Crystal & Space group & Method & net magnetic moment [μB per formula unit] \\
\hline
Ag2SrO2 & I41/amd & r2SCAN & 0.00 \\